Computed values

cubic BaBi2 (Fd-3m) by DFT (r2SCAN) → width of the hyperbolic range of photon energy 0.00 eV, chroma C* 7, lightness L* 81, redness a* 2, yellowness b* 7, least plasma energy over polarisations 5.99 eV
cubic SrAcTi2O6 (Fm-3m) by DFT (r2SCAN) → width of the hyperbolic range of photon energy 0.00 eV
monoclinic BaPt2Sb2 (C2/m) by DFT (r2SCAN) → width of the hyperbolic range of photon energy 0.00 eV, chroma C* 8, lightness L* 72, redness a* 3, yellowness b* 8, least plasma energy over polarisations 2.41 eV
Sr2Mg2Zn (Immm) by DFT (r2SCAN) → width of the hyperbolic range of photon energy 0.00 eV, chroma C* 1, lightness L* 84, redness a* 0.00, yellowness b* -1, least plasma energy over polarisations 3.08 eV
tetragonal SrNi2Ge2 (I4/mmm) by DFT (r2SCAN) → width of the hyperbolic range of photon energy 0.00 eV, chroma C* 5, lightness L* 71, redness a* -4, yellowness b* -4, least plasma energy over polarisations 4.67 eV
α-PdBi2 (C2/m) by r²SCAN+rVV10 → width of the hyperbolic range of photon energy 0.00 eV, chroma C* 0.00, lightness L* 85, redness a* 0.00, yellowness b* 0.00, least plasma energy over polarisations 4.33 eV
cubic Mg2AuIn (F-43m) by DFT (r2SCAN) → width of the hyperbolic range of photon energy 0.00 eV, chroma C* 0.00, lightness L* 91, redness a* 0.00, yellowness b* 0.00, least plasma energy over polarisations 6.48 eV
tetragonal TaWSi4 (P4/mmm) by DFT (r2SCAN) → width of the hyperbolic range of photon energy 0.00 eV, chroma C* 4, lightness L* 75, redness a* -4, yellowness b* -2, least plasma energy over polarisations 2.46 eV
YNiPb (Pnma) by DFT (r2SCAN) → width of the hyperbolic range of photon energy 0.00 eV, chroma C* 2, lightness L* 72, redness a* 1, yellowness b* 1, least plasma energy over polarisations 3.19 eV
cubic BaNiSb3 (Pm-3m) by r²SCAN+rVV10 → width of the hyperbolic range of photon energy 0.00 eV, chroma C* 10, lightness L* 81, redness a* 3, yellowness b* 9, least plasma energy over polarisations 5.43 eV
RhTe2 (Pa-3) by DFT (r2SCAN) → width of the hyperbolic range of photon energy 0.00 eV, chroma C* 1, lightness L* 75, redness a* 0.00, yellowness b* -1, least plasma energy over polarisations 4.01 eV
cubic Li5Pt3Sb4 (P-43m) by DFT (r2SCAN) → width of the hyperbolic range of photon energy 0.00 eV, chroma C* 38, lightness L* 87, redness a* -5, yellowness b* 37, least plasma energy over polarisations 3.99 eV